DFT results

## Cu2NiP3V18 (P3)
DFT (PBEsol) results
volume of the unit cell (24 atoms): 293.5 Å³

## Ni2SiZr (P6_3/mmc)
r²SCAN+rVV10 results
volume of the unit cell (Z = 2): 109.0 Å³

## AgCuHgS4Si (I-4)
DFT (PBEsol) results
volume of the unit cell (Z = 2): 322.8 Å³
volume per atom: 20.17 Å³

## HfN2Ti (Pmmn)
MACE-MPA-0 (machine-learned potential) results
volume of the unit cell: 84.80 Å³
number of atoms in the cell: 8

## Al2Se4Sr (I422)
HSEsol results
volume of the unit cell: 363.9 Å³
number of atoms in the cell: 14

## AuCoK2O4 (Pm)
DFT (PBEsol) results
volume of the unit cell (8 atoms): 147.1 Å³

## CuMnO2 (P-1)
SevenNet-0 (machine-learned potential) results
volume of the unit cell (Z = 1): 48.63 Å³

## ScCuTe2 (P3m1)
MACE-MPA-0 (machine-learned potential) results
volume of the unit cell: 105.1 Å³
number of atoms in the cell: 4

## K2ScTe8Y (P422)
MS1 results
volume of the unit cell (Z = 1): 406.2 Å³

## AsGa5P4 (I-4)
GFN1-xTB (tight binding) results
volume of the unit cell: 455.2 Å³
number of atoms in the cell: 20

## As2CdCo2O8 (Fddd)
PBE+U results
volume of the unit cell: 1394 Å³
number of atoms in the cell: 104
volume per atom: 13.40 Å³

## Ni2Mn3F10 (C2/m)
r²SCAN+U results
volume of the unit cell (Z = 2): 366.6 Å³
volume per atom: 12.22 Å³

## TaTi2 (P6/mmm)
DFT (r2SCAN) results
volume of the unit cell (3 atoms): 52.98 Å³
volume per atom: 17.66 Å³

## luzonite Ga3AlAs4 (P-43m)
GFN1-xTB (tight binding) results
volume of the unit cell: 187.2 Å³
number of formula units Z: 1

## AgCr2S4 (C2/m)
DFT (PBEsol) results
volume of the unit cell (14 atoms): 242.9 Å³
volume per atom: 17.35 Å³

## GeTe6Ti (C2/m)
r²SCAN+D4 results
volume of the unit cell: 965.4 Å³
number of atoms in the cell: 32
volume per atom: 30.17 Å³

## Au2SbO3 (C2/m)
r²SCAN+rVV10 results
volume of the unit cell (96 atoms): 1415 Å³

## CoSi4Ti3 (Pm)
DFT (PBEsol) results
volume of the unit cell: 109.5 Å³
number of formula units Z: 1

## HgP2 (Pna2_1)
r²SCAN+D4+SOC results
volume of the unit cell: 270.0 Å³
number of atoms in the cell: 12

## HgMg3SeTe3 (P3m1)
DFT (r2SCAN) results
volume of the unit cell: 258.2 Å³
number of atoms in the cell: 8
volume per atom: 32.28 Å³

## C12H12CrO6 (R3)
PET-OMAD-S+D3(BJ) (machine-learned potential) results
volume of the unit cell (hexagonal axes): 908.0 Å³
number of atoms in the cell: 93

## AuNi2Sc4Zn (R-3m)
hybrid DFT (HSE06) results
volume of the unit cell (hexagonal axes): 420.6 Å³
number of formula units Z: 3
volume per atom: 17.52 Å³

## SnO (Pmn21)
r²SCAN+rVV10 results
volume of the unit cell (Z = 2): 75.50 Å³

## Li2YScTe4 (Imma)
DFT (PBEsol) results
volume of the unit cell (Z = 4): 837.5 Å³

## Ge5MoRh4 (P4/mmm)
DFT-LDA results
volume of the unit cell: 139.6 Å³
number of formula units Z: 1

## MgPd6SnB (F-43m)
DFT (r2SCAN) results
volume of the unit cell: 535.7 Å³
number of formula units Z: 4

## As2CuSr2Zn (P-6m2)
BLYP results
volume of the unit cell (6 atoms): 148.7 Å³

## AlFeGe (P4/nmm)
DFT (PBEsol) results
volume of the unit cell: 83.78 Å³
number of formula units Z: 2

## HfMo2S8W (P-6m2)
rVV10 results
volume of the unit cell (12 atoms): 233.6 Å³

## ScInO3 (R3c)
MACE-MPA-0 (machine-learned potential) results
volume of the unit cell (hexagonal axes): 378.7 Å³
number of formula units Z: 6

## Sb2VZr6 (P-62m)
PET-OMat-S (machine-learned potential) results
volume of the unit cell (Z = 1): 198.0 Å³
volume per atom: 22.00 Å³

## YScZnAg (P4mm)
DFT (r2SCAN) results
volume of the unit cell: 84.53 Å³
number of formula units Z: 1